Calculated properties

r2SCAN+U run on holmium orthoferrite (HoFeO3) finished: mean onsite force constant of the holmium atoms = 226 N/m, mean onsite force constant of the iron atoms = 258 N/m, mean onsite force constant of the oxygen atoms = 184 N/m